Computed values

Task: estimate the r²SCAN result for ZrNi4Al (space group F-43m).
Answer: unit-cell volume (Z = 4) 305.5 Å³

Task: estimate the PBEsol result for InGa5BN7 (space group R3m).
Answer: unit-cell volume (hexagonal axes) 468.0 Å³ and number of formula units Z 3

Task: estimate the r²SCAN result for NiAl7W12O48 (space group P1).
Answer: unit-cell volume 1049 Å³, number of formula units Z 1 and volume per atom 15.42 Å³

Task: estimate the r²SCAN result for LiAuF4 (space group C2/c).
Answer: unit-cell volume (Z = 4) 307.7 Å³ and volume per atom 12.82 Å³

Q: What does r²SCAN give for SrInAl (space group Pnma)?
A: The unit-cell volume is 328.1 Å³ and the number of atoms in the cell is 12.

Task: estimate the r²SCAN result for MnO (space group P63/mmc).
Answer: unit-cell volume (Z = 2) 49.48 Å³

Task: estimate the CHGNet 0.3.0 (machine-learned potential) result for VGa2O4 (space group Imma).
Answer: unit-cell volume (28 atoms) 309.6 Å³ and volume per atom 11.06 Å³

Task: estimate the PET-MAD-S 1.6 (machine-learned potential) result for ordered AlP0.5As0.5 (space group P3m1).
Answer: unit-cell volume (4 atoms) 86.94 Å³